r2SCAN+D3(BJ) gives ordered Sn0.5Ge0.5AsSe (space group Pnna) (remark: doubtful) an electron effective mass of 0.46 m_0.

PET-OMAD-S (machine-learned potential) gives Ti8Mo2NiPt (space group I4/mmm) a frequency of the lowest Γ-point optical mode (negative values denote imaginary frequencies) of 32.86 cm-1.

r2SCAN gives PdCr2Se4 (space group Fd-3m) an Im ε_inter at ħω = 3 eV of 11 and an Im ε_inter at ħω = 5 eV of 5.2.

WC predicts that LaAu2GeSb (space group P4/nmm) has a N(E) within ~0.2 eV of E_F of 0.322 states/eV per atom.

r2SCAN with HSE06 band edges gives a calcium vacancy in ordered CaSe0.2S0.8 (space group C2/m) (site 2a at 0 0 0, in the growth that favours it most) a defect formation energy at the valence band maximum (q = +2) of 2.42 eV, a defect formation energy at the valence band maximum (q = -1) of 3.61 eV and a defect formation energy at the valence band maximum (q = -2) of 4.30 eV.

PET-OMat-S (machine-learned potential) predicts that hexagonal perovskite cesium vanadium trichloride has a formation enthalpy of -1.7 eV per atom.

r2SCAN predicts that KTlS3 (space group Cmc2_1) (remark: doubtful) has an ε_∞ (isotropic average) of 5.897 and a static refractive index n(0) averaged over directions of 2.429.

r2SCAN+rVV10 with HSE06 band edges predicts that Zn vacancy in CsTbZnSe3 (space group Cmcm) has a photoluminescence linewidth at room temperature for recombination of a conduction-band electron with the defect in charge state -1 of 0.43 eV.

r2SCAN predicts that Cu3VSe2S2 (space group Cmm2) has a net spin moment of 0.0 μB/atom.

r2SCAN predicts that Ca2LaScS4 (space group P2/m) has a Ca 3d partial density of states at the Fermi level per eV per Ca atom of 0.26, a La 5d partial density of states at the Fermi level per eV per La atom of 0.83, a La 4f partial density of states at the Fermi level per eV per La atom of 0.15, a Sc 3d partial density of states at the Fermi level per eV per Sc atom of 1.48 and a S 3p partial density of states at the Fermi level per eV per S atom of 0.058.

r2SCAN with HSE06 band edges predicts that a chromium dopant on a titanium site in beta-barium orthotitanate (remark: Its formation energy is below zero at every Fermi level, so either the crystal takes up this defect in bulk, or a competing phase that would limit it isn't listed) has a (2+/+) CTL above the VBM of 1.89 eV, a (2+/+) CTL below the CBM of 3.85 eV, a (+/0) CTL above the VBM of 2.75 eV, a donor ionization energy (+/0) of 2.98 eV, an acceptor ionization energy (0/-) of 4.65 eV and a (0/-) CTL below the CBM of 1.08 eV.

r2SCAN gives V8Fe (space group I4/mmm) an Im ε_inter at ħω = 3 eV of 23 and an Im ε_inter at ħω = 5 eV of 8.6.

r2SCAN gives Sc4SiC2S (space group P-6m2) an optical reflectivity R at 450 nm of 37 %, an optical reflectivity R at 550 nm of 46 %, an optical reflectivity R at 633 nm of 46 % and an optical reflectivity R at 650 nm of 46 %.

r2SCAN+rVV10 predicts that Sc3Te3Se (space group I4132) has an elastic stiffness constant C11 of 115 GPa, an elastic stiffness constant C12 of 21.3 GPa and an elastic stiffness constant C44 of 31.1 GPa.

r2SCAN gives Sr2Pt(OH)8 (space group P2_1/c) a 1D u_rms(Sr) at 0 K of 0.042 Å, a 1D u_rms(Pt) at 0 K of 0.029 Å, a 1D u_rms(O) at 0 K of 0.064 Å and a 1D u_rms(H) at 0 K of 0.136 Å.

r2SCAN+rVV10 predicts that C24H22Cl6N6O4Zn (space group C2) has a ΔE_hull of 336 meV/atom, a cohesive energy (E_coh) of 4.75 eV per atom and a density of 1.74 g/cm³.

r2SCAN predicts that IrIn6 (space group P4/mmm) has an average volume of iridium atoms by Bader partitioning of 25.0 Å³ and an average volume of indium atoms by Bader partitioning of 23.9 Å³.

HSE06 gives Ti2SiC MAX phase a theoretical bandgap energy of 0.0 eV.

r2SCAN predicts that Pt(PO4)(OH) (space group P-1) has a ΔE_hull of 0.0 meV/atom, a cohesive energy (E_coh) of 4.64 eV per atom, a density of 6.05 g/cm³ and a ΔE_f with SOC of -1.457 eV per atom.

HSE06 gives RbPaOS2 (space group P2_1/m) a theoretical smallest valence-to-conduction band separation at the same k-point of 3.49 eV, a theoretical band-gap energy (incl. SOC) of 3.39 eV and a theoretical E_g^dir (with SOC) of 3.46 eV.

r2SCAN+rVV10 shifted to the HSE06 gap predicts that InGeF3 (space group P2_1/m) has a n at 589 nm along the indicatrix axis 30° from the crystallographic c axis of 1.95, a n (E ∥ b, λ = 589 nm) of 2.02 and a refractive index at 589 nm for light polarized at 47° to a of 2.02.

r2SCAN gives Ca2FePdN (space group P4/mmm) a Ca 3d partial density of states at the Fermi level per eV per Ca atom of 0.12, a Fe 3d partial density of states at the Fermi level per eV per Fe atom of 0.11, a Pd 4d partial density of states at the Fermi level per eV per Pd atom of 0.047 and a N 2p partial density of states at the Fermi level per eV per N atom of 0.040.

r2SCAN+rVV10 predicts that a NdB6(111)/ScAlN2(100) [wurtzite (11-20)] junction (remark: this method failed a lab check: work of separation) has an interfacial work of separation of 1.82 J/m².

r2SCAN+rVV10 with HSE06 band edges predicts that Fm-3m Ir2P(100) on Fm-3m MgO(100) (remark: this method failed a lab check: a barrier's change between two metals on one substrate) has an electron barrier height of 3.15 eV and a hole barrier height of 3.54 eV.